Computed values

At the r²SCAN+rVV10 level, NbCoGe [No. 62] shows a volume of the conventional unit cell of 165.9 Å³ and a number of atoms in the cell of 12.